{"formula": "Ti6Ta2Nb", "sg": "Ibam", "xc": "DFT (r2SCAN)", "N(E_F) with SOC [per eV per atom]": 0.97, "E_coh with spin-orbit coupling [eV per atom]": 5.39}
{"formula": "CaCuCrTe3", "sg": "P21/m", "xc": "r²SCAN+rVV10", "average Bader charge of Ca [e]": 1.46, "average Bader charge of Cu [e]": 0.09, "average Bader charge of Cr [e]": 1.05, "average Bader charge of Te [e]": -0.87}